C12H4CoS12 (P-1) by r²SCAN+rVV10 -> N_3d(E_F) of Co in states/(eV·Co atom) 0.19, N_2p(E_F) of C in states/(eV·C atom) 0.050, N_1s(E_F) of H in states/(eV·H atom) 0.00, N_3p(E_F) of S in states/(eV·S atom) 0.098